Calculated properties

Crystal, Space group, Method, Result
cubic MgO₂, Pa3̄, DFT (r2SCAN), unit cell volume (12 atoms) 112.9 Å³
Chevrel-phase DyMo₆S₈, -, DFT (r2SCAN), "unit cell volume (hexagonal axes, 45 atoms) 816.3 Å³; volume per atom 18.14 Å³"